{"formula": "amorphous SiO2/largely crystalline HfO2 with an oxide layer of 50% La and 50% Zr", "xc": "r²SCAN", "remark": "a learned potential made the glass", "threshold shift [V]": -0.437, "added thickness [Å]": 2.801, "energy per cation from its crystalline oxide [eV]": -0.089}
{"formula": "orthorhombic B12C2Mg", "case": "n-type conduction", "xc": "HSE06 with spin–orbit coupling", "highest power factor over relaxation time (300 K) [×10¹⁰ W/(m K² s)]": 16, "highest power factor over relaxation time (600 K) [×10¹⁰ W/(m K² s)]": 36, "highest power factor over relaxation time (900 K) [×10¹⁰ W/(m K² s)]": 55}
{"formula": "O2SSr2TeZn2", "sg": "P3m1", "case": "evaluated at temperature T = 300 K", "xc": "r²SCAN", "lattice thermal conductivity [W/(m K)]": 3.4, "isotopically pure lattice thermal conductivity [W/(m K)]": 3.4, "lattice thermal conductivity in 100 nm grains [W/(m K)]": 2.4, "lattice thermal diffusivity [mm²/s]": 1.9, "isochoric heat capacity [MJ/(m³ K)]": 1.76, "heat capacity weighted anharmonic linewidth percent of frequency": 2.2}
{"formula": "NiO6Sr2Te", "sg": "P21/c", "xc": "HSE", "sizes of the largest moments within atomic spheres (Ni) [μB]": 1.73}
{"formula": "Hf3ScZr2", "sg": "P-62m", "xc": "r²SCAN", "interband ε2 (0.5 eV)": 41, "interband ε2 (0.75 eV)": 48, "interband ε2 (1 eV)": 44, "interband ε2 (1.25 eV)": 32, "interband ε2 (1.5 eV)": 25, "interband ε2 (2 eV)": 24}
{"formula": "Mg3N6NpZr2", "sg": "C2/m", "xc": "r²SCAN", "energy above hull [meV/atom]": 48, "cohesive energy [eV/atom]": 5.61, "density [g/cm³]": 6.62, "formation energy with spin-orbit coupling [eV/atom]": -1.479}
{"formula": "Ta6Mo5Cr", "sg": "Immm", "xc": "r²SCAN", "resistivity times mean free path along worst axis [×10⁻¹⁶ Ω m²]": 14.2}
{"formula": "O7RaRb2Ta2", "sg": "I4/mmm", "xc": "r²SCAN", "energy of formation [eV per atom]": -2.92}
{"formula": "HfSe3Sn", "sg": "P21/m", "xc": "r2SCAN+rVV10", "hole density of states mass [m_e]": 0.79, "effective density of valence states at 300 K [per cm³]": 1.7e+19, "distance to the next valence band [eV]": 0.80}
{"formula": "HgBeS2", "sg": "I-42d", "xc": "G0W0 with the Wannier-Mott model (from r2SCAN)", "remark": "with the binding by the Wannier-Mott model", "computed optical gap by G0W0 and the Bethe-Salpeter equation [eV]": 2.77}
{"formula": "AuCu6Zn2", "sg": "C2/m", "xc": "r²SCAN", "states at Fermi level with spin-orbit coupling [per eV per atom]": 0.27}
{"formula": "AuTa2", "sg": "Fmmm", "xc": "r²SCAN", "interband ε2 (0.5 eV)": 43, "interband ε2 (0.75 eV)": 35, "interband ε2 (1 eV)": 34, "interband ε2 (1.25 eV)": 35, "interband ε2 (1.5 eV)": 30, "interband ε2 (2 eV)": 23}